Calculated properties

When TaFrTeO$_6$ (P312) is calculated with r2SCAN meta-GGA, the distance to the convex hull is 24 meV atom⁻¹, the density ρ is 6.15 g cm⁻³ and the spin-orbit-corrected formation energy per atom is -2.034 eV atom⁻¹.

We ran r²SCAN+rVV10 with HSE06 band edges on a vacancy on the phosphorus sublattice in InRb$_6$P$_3$S$_{14}$ (C2/c) (at (0, 0.94, 0.25), Wyckoff 4e, for the growth condition that minimizes the defect's E$_f$) (remark: further charges may be stable) and found that its ΔH$_f$ (E$_F$ = E$_{VBM}$ + E$_g$/2) is 0.69 eV.